According to r²SCAN+rVV10, HfH₂ (101) deposited on LaSeF (101̄0) has a minimum distance across the interface d_min of 2.14 Å and an interface dipole potential of 0.404 eV.

According to r²SCAN+U, Zn2VO4 (P4122) has a net magnetization of 0.00 μB per atom.